Simulation summary

As measured, Ni3Fe (Cu3Au type (L1_2), Pm-3m) has an ordered moment of 2.97 μB (for Fe, 298 K, neutron diffraction and magnetization). With PBEsol, we obtain for the Ni-Fe compound Ni3Fe (I4/mmm) an elastic constant C12 of 184.5 GPa, an elastic constant C13 of 179.6 GPa, an elastic constant C33 of 313.6 GPa, an elastic constant C44 of 148.4 GPa, a largest spin moment on one atom of 2.783 μB and a Poisson's ratio (Hill average) of 0.293.